Computed values

We ran r2SCAN+rVV10 on SrYCuTe2Se in Cmcm, no. 63 (at 300 K) and found that its lattice thermal conductivity is 1.9 W/(m K), its isotopically pure lattice thermal conductivity is 1.9 W/(m K), its lattice thermal conductivity in 100 nm grains is 1.5 W/(m K), its lattice thermal diffusivity is 1.3 mm²/s, its isochoric heat capacity is 1.48 MJ/(m³ K) and its heat capacity weighted anharmonic linewidth percent of frequency is 4.1.
We ran DFT (r2SCAN) on La3CuO2S3 in Pnma, no. 62 (at 600 K) and found that its lattice thermal conductivity is 1.6 W/(m K), its isotopically pure lattice thermal conductivity is 1.6 W/(m K), its lattice thermal conductivity in 100 nm grains is 1.3 W/(m K), its lattice thermal diffusivity is 0.76 mm²/s, its isochoric heat capacity is 2.09 MJ/(m³ K) and its heat capacity weighted anharmonic linewidth percent of frequency is 5.8.
When sodium cadmium orthophosphate in Pnma, no. 62 (at 600 K) is calculated with DFT (r2SCAN), the lattice thermal conductivity is 1.6 W/(m K), the isotopically pure lattice thermal conductivity is 1.6 W/(m K), the lattice thermal conductivity in 100 nm grains is 1.4 W/(m K), the lattice thermal diffusivity is 0.55 mm²/s, the isochoric heat capacity is 2.90 MJ/(m³ K) and the heat capacity weighted anharmonic linewidth percent of frequency is 7.2.
We ran r2SCAN+U on Ca2Cr3O8 in P-1, no. 2 (at 300 K) and found that its lattice thermal conductivity is 10 W/(m K), its isotopically pure lattice thermal conductivity is 10 W/(m K), its lattice thermal conductivity in 100 nm grains is 6.3 W/(m K), its lattice thermal diffusivity is 3.8 mm²/s, its isochoric heat capacity is 2.63 MJ/(m³ K) and its heat capacity weighted anharmonic linewidth percent of frequency is 1.6.
We ran DFT (r2SCAN) on ZrCuSiAs-type LaZnAsO (at 600 K) and found that its lattice thermal conductivity (a) is 3.7 W/(m K), its lattice thermal conductivity (b) is 3.7 W/(m K) and its lattice thermal conductivity (c) is 1.6 W/(m K).
We ran DFT (r2SCAN) on Sr3ZnPtO6 in R-3c, no. 167 (at 300 K) and found that its lattice thermal conductivity (a) is 1.9 W/(m K), its lattice thermal conductivity (b) is 1.9 W/(m K) and its lattice thermal conductivity (c) is 3.1 W/(m K).
We ran r2SCAN+rVV10 on AgHg2InTe4 in I-42m, no. 121 (at 300 K) and found that its lattice thermal conductivity (a) is 0.68 W/(m K), its lattice thermal conductivity (b) is 0.68 W/(m K) and its lattice thermal conductivity (c) is 0.55 W/(m K).
When Ba(AsF6)F in P-1 (at 300 K) is calculated with DFT (r2SCAN), the lattice thermal conductivity is 0.81 W/(m K), the isotopically pure lattice thermal conductivity is 0.81 W/(m K), the lattice thermal conductivity in 100 nm grains is 0.78 W/(m K), the lattice thermal diffusivity is 0.34 mm²/s, the isochoric heat capacity is 2.37 MJ/(m³ K) and the heat capacity weighted anharmonic linewidth percent of frequency is 6.2.
When Ti2Pt2InBi in I-42d, no. 122 (at 300 K) is calculated with DFT (r2SCAN), the lattice thermal conductivity (a) is 8.7 W/(m K), the lattice thermal conductivity (b) is 8.7 W/(m K) and the lattice thermal conductivity (c) is 8.1 W/(m K).
When PdGeSeS2 in C2/m, no. 12 (at 300 K) is calculated with r2SCAN+rVV10, the lattice thermal conductivity is 13 W/(m K), the isotopically pure lattice thermal conductivity is 14 W/(m K), the lattice thermal conductivity in 100 nm grains is 7.7 W/(m K), the lattice thermal diffusivity is 7.6 mm²/s, the isochoric heat capacity is 1.67 MJ/(m³ K) and the heat capacity weighted anharmonic linewidth percent of frequency is 0.66.
When IrSi3As2 in P1, no. 1 (at 300 K) is calculated with DFT (r2SCAN), the lattice thermal conductivity (a) is 17 W/(m K), the lattice thermal conductivity (b) is 20 W/(m K) and the lattice thermal conductivity (c) is 15 W/(m K).
We ran DFT (r2SCAN) on KCaBe2(BO3)2F in P-31c, no. 163 (at 300 K) and found that its lattice thermal conductivity (a) is 5.3 W/(m K), its lattice thermal conductivity (b) is 5.3 W/(m K) and its lattice thermal conductivity (c) is 3.2 W/(m K).
We ran DFT (r2SCAN) on magnesium monosulfide in P6_3mc, no. 186 (at 600 K) and found that its lattice thermal conductivity is 13 W/(m K), its isotopically pure lattice thermal conductivity is 13 W/(m K), its lattice thermal conductivity in 100 nm grains is 8.7 W/(m K), its lattice thermal diffusivity is 7.2 mm²/s, its isochoric heat capacity is 1.76 MJ/(m³ K) and its heat capacity weighted anharmonic linewidth percent of frequency is 1.9.
We ran r2SCAN+rVV10 on La5GaSe8 in I-4, no. 82 (at 300 K) and found that its lattice thermal conductivity (a) is 0.72 W/(m K), its lattice thermal conductivity (b) is 0.72 W/(m K) and its lattice thermal conductivity (c) is 0.82 W/(m K).
We ran r2SCAN+rVV10 on Cs2IrOCl5 in Cmcm, no. 63 (at 300 K) and found that its lattice thermal conductivity is 0.43 W/(m K), its isotopically pure lattice thermal conductivity is 0.44 W/(m K), its lattice thermal conductivity in 100 nm grains is 0.38 W/(m K), its lattice thermal diffusivity is 0.31 mm²/s, its isochoric heat capacity is 1.39 MJ/(m³ K) and its heat capacity weighted anharmonic linewidth percent of frequency is 4.9.
When Ca4O3F2 in C2/m, no. 12 (at 300 K) is calculated with DFT (r2SCAN), the lattice thermal conductivity (a) is 6.6 W/(m K), the lattice thermal conductivity (b) is 11 W/(m K) and the lattice thermal conductivity (c) is 6.6 W/(m K).